Task: estimate the HSE06+D3 result for Pb2UO5 in C2/c.
Answer: conventional cell volume (32 atoms) 514.2 Å³

Q: What does r²SCAN-L give for Mg4ScAg3 in Im-3m?
A: The conventional cell volume (Z = 2) is 312.4 Å³.

Task: estimate the r²SCAN+rVV10 result for C6H4AgNO2 in P21/c, No. 14.
Answer: conventional cell volume 549.9 Å³ and number of formula units Z 4

Task: estimate the DFT-r2SCAN result for hcp Zn.
Answer: conventional cell volume (2 atoms) 28.21 Å³ and volume per atom 14.10 Å³

Task: estimate the DFT-r2SCAN result for Na7Gd3O6(O2)2 in P-3m1, No. 164.
Answer: conventional cell volume 267.4 Å³ and number of atoms in the cell 20

Q: What does DFT-PBEsol give for Mg2CdZn2Te5 in I-4m2, No. 119?
A: The conventional cell volume is 625.3 Å³, the number of formula units Z is 2 and the volume per atom is 31.27 Å³.

Task: estimate the DFT-PBE result for WMo3 in P-1, No. 2.
Answer: conventional cell volume 126.6 Å³ and number of formula units Z 2

Q: What does DFT-PBE give for InSbS4 in Cmmm?
A: The conventional cell volume is 304.6 Å³, the number of atoms in the cell is 12 and the volume per atom is 25.38 Å³.

Q: What does r²SCAN+rVV10 give for Sn2SiO4 in P-4m2, No. 115?
A: The conventional cell volume (Z = 8) is 1007 Å³ and the volume per atom is 17.98 Å³.

Q: What does DFT-HSE06 give for Ag2Al in I4/mmm, No. 139?
A: The conventional cell volume is 99.67 Å³, the number of formula units Z is 2 and the volume per atom is 16.61 Å³.

Task: estimate the DFT-r2SCAN result for In2Mo6Se7 in R3, No. 146.
Answer: conventional cell volume (hexagonal axes) 958.0 Å³ and number of atoms in the cell 45

Task: estimate the HISS result for C15 NaPt2 in Fd-3m, No. 227.
Answer: conventional cell volume 421.1 Å³, number of atoms in the cell 24 and volume per atom 17.55 Å³